| formula | symmetry | system | functional | remark | result |
|---|---|---|---|---|---|
| Sc<sub>3</sub>VB<sub>8</sub> | P6/mmm, hexagonal | - | r2SCAN | the magnetic order is undecided | largest atomic moment 0.38 μB; magnetisation 0.00 T; size of the spin polarisation at Fermi level 0.00 %; lead of parallel spins over the best other order -1 meV per magnetic atom |
| Zr<sub>3</sub>Ru<sub>2</sub>RhGa<sub>3</sub> | P-62m, hexagonal | - | r2SCAN | - | unscreened plasma energy of free electrons 3.31 eV; least unscreened plasma energy over polarisations 2.83 eV; lowest plasmon 16.75 eV; sunlight absorbed by an opaque piece 45 %; daylight through a 10 nm film 19 %; width of hyperbolic range 0.00 eV |
| Ca<sub>2</sub>SnO<sub>4</sub> | Pbam, orthorhombic | Pb<sub>Ca</sub> defect, site fraction 1/8 | HSE06 | - | lattice constant a 5.796 Å; lattice constant b 9.844 Å; lattice constant c 3.269 Å; mean distance from the doped site to its 7 nearest neighbours 2.559 Å; change in volume per atom 2.381 % |
| Ag6Au5 | C2/m | - | r2SCAN | - | permittivity at 633 nm (ε1) -14; permittivity at 633 nm (ε2) 6.0 |
| delta-SrSiO<sub>3</sub> (100) | - | O-terminated, with O and Sr beneath | r2SCAN | - | outer atoms move out from slab middle (O) -0.13 Å |
| Ca6P3O | Cmc21 | - | HSE06 | - | calculated band gap 0.0 eV |
| MnNiCuIn | F-43m | - | r2SCAN | - | unscreened plasma energy of free electrons 6.85 eV; lowest plasmon 13.35 eV; plasmonic quality −ε1/ε2 at 633 nm 0.47; sunlight absorbed by an opaque piece 36 %; daylight through a 10 nm film 40 %; mean interband ε2 from 800 to 2500 nm 14 |
| Rb<sub>3</sub>SnS<sub>3</sub> | C2/m, monoclinic | - | r2SCAN+rVV10 | - | electron density of states mass 1.5 m_e; effective density of conduction states at 300 K 4.5e+19 per cm³; distance to the next conduction band 0.60 eV; hole mass 1.6 m_e; hole density of states mass 3.2 m_e; effective density of valence states at 300 K 1.4e+20 per cm³ |
| KLaO<sub>2</sub> | R-3m, rhombohedral | - | HSE06 | - | magnetic moment 0.0 μB per atom |
| Cs2MgSiTe4 | I-42m | - | HSE06 | - | calculated band gap 2.4 eV |
| ordered In<sub>0.5</sub>AlGa<sub>0.5</sub>AsBi | Cm, monoclinic | - | PBEsol | - | shear modulus (Hill average) 24.17 GPa; Young's modulus (Hill average) 62.54 GPa; Poisson's ratio (Hill average) 0.294; longitudinal speed of sound in a polycrystal 3.744 km/s; transverse speed of sound in a polycrystal 2.023 km/s; elastic Debye temperature 220.5 K |
| La<sub>2</sub>AsSe | R-3m, rhombohedral | - | r2SCAN+rVV10 | - | shear modulus 41.6 GPa; Young's modulus 105 GPa; Poisson ratio 0.26; density 6.23 g/cm³; hydrostatic bulk modulus 73.4 GPa; universal anisotropy index 1.5 |
| Pd<sub>6</sub>Ag<sub>2</sub>BAs | R-3, rhombohedral | - | r2SCAN | - | absorption of a small sphere in water (400 to 700 nm) 16 μm²/μm³; absorption of a small sphere in water (700 to 1350 nm) 5.2 μm²/μm³ |
| CaRhSn | P4/nmm, tetragonal | - | HSE06 | - | formation energy -0.8 eV per atom |
| Ti<sub>3</sub>Ni (001) | Cmcm, orthorhombic | 8.2 Å thick film | HSE06 | - | calculated band gap 0.0 eV |
| KYIn2Br6 | R3 | - | PET-OMat-S (machine-learned potential) | without LO-TO splitting | highest zone-center phonon 171 cm⁻¹ |
| VRhPt | C2/m, monoclinic | - | r2SCAN | - | plasma frequency 4.10 eV; rms Fermi velocity 4.03 ×10⁵ m/s; resistivity times mean free path 12.6 ×10⁻¹⁶ Ω m²; lowest plasma frequency 1.63 eV; highest plasma frequency 5.82 eV; resistivity times mean free path along best axis 6.22 ×10⁻¹⁶ Ω m² |
| Mn2VF6 | P42/mnm | - | r2SCAN+U shifted to the HSE06 gap | - | refractive index at long wavelengths 1.52; electronic permittivity 2.30; refractive index at 589 nm 1.53; birefringence at long wavelengths 0.016; birefringence at 589 nm 0.015; Abbe number 58 |
| Y<sub>3</sub>CdN | Imma, orthorhombic | - | r2SCAN | - | bulk modulus 86 GPa |
| Fm-3m SrTe(100) on P63/mmc MoTe2(0001) | - | - | r2SCAN+rVV10 | - | work of separation 0.311 J/m²; shortest distance across 3.71 Å; interface dipole -0.186 eV |
| MgAlSbTe | R3m, rhombohedral | temperature: 300 | Boltzmann equation in PET-MAD, on a structure that the potential relaxed and DFT didn't | - | share of the lattice thermal conductivity that is tunnelling between modes at 300 K by the Boltzmann equation in a learned potential 0.55 %; share of the heat-carrying phonons' scattering that is by four-phonon collisions at 300 K by the Boltzmann equation in a learned potential 20.3 %; free path beyond which half of the heat is carried at 300 K by the Boltzmann equation in a learned potential 115.5 nm; lattice thermal conductivity along a at 300 K by the Boltzmann equation in a learned potential 20.82 W/(m K); lattice thermal conductivity along b at 300 K by the Boltzmann equation in a learned potential 20.82 W/(m K); lattice thermal conductivity along c at 300 K by the Boltzmann equation in a learned potential 14.47 W/(m K) |
| In6P2As3Sb | P3m1 | - | PBEsol | metallic, and in good metals electrons carry most of the heat; the lattice part leaves out scattering by electrons, so may be too high | lowest optical phonon at the zone centre (negative if imaginary) 25.31 cm⁻¹; mean lattice thermal conductivity at 300 K 9.147 W/(m K); lattice thermal conductivity across the c axis at 300 K 10.32 W/(m K); mean lattice thermal conductivity at 300 K with a single isotope of each element 9.166 W/(m K) |
| Cu<sub>3</sub>SiTe<sub>4</sub> | I-42m, tetragonal | - | PET-OMat-S (machine-learned potential) | - | volume 26 Å³ per atom |
| Zr<sub>3</sub>Cu<sub>4</sub>Si<sub>2</sub> | P-62m, hexagonal | - | r2SCAN | - | elastic constant (C11) 235 GPa; elastic constant (C12) 88.5 GPa; elastic constant (C13) 118 GPa; elastic constant (C33) 235 GPa; elastic constant (C44) 119 GPa |